CuNi$_{3}$ [#139] / r2SCAN / net moment 1.73 μB/formula unit
Li2CrO3 [C2/m] / AM05 (remark: not the ground state) / net magnetic moment 0.00 μB per formula unit
Ni$_{5}$Co$_{4}$Fe$_{3}$ [#25] / r2SCAN (remark: another spin order may be lower) / total magnetic moment 18.71 μB per formula unit
SrRu2O4 [I41/amd] / r2SCAN (remark: the magnetic order is undecided) / net magnetic moment 2.00 μB/formula unit
Gd$_{3}$ONS$_{2}$ [#12] / r2SCAN / magnetic moment 0.00 μB per formula unit
ZrPbO$_{3}$ [#55] / r2SCAN / magnetic moment per formula unit 0.00 μB
Ni$_{5}$Li$_{11}$Ge$_{4}$O$_{17}$F$_{3}$ [#2] / r2SCAN / net moment per formula unit 0.00 μB
CoCu47Sn16 [Cm] / PBEsol / magnetic moment per formula unit 0.00 μB
Sr2InTaO6 [I4/m] / PBE / net moment 0.00 μB/formula unit
Ta$_{2}$Hg$_{2}$O$_{7}$ [#15] / r2SCAN / total magnetic moment 0.00 μB/formula unit
Be5C2N6 [C222] / HSE06 / total spin moment per formula unit 0.00 μB
K$_{2}$Zn(SeO$_{4}$)$_{2}$·6H$_{2}$O [#14] / HSE06 / magnetic moment 0.00 μB/formula unit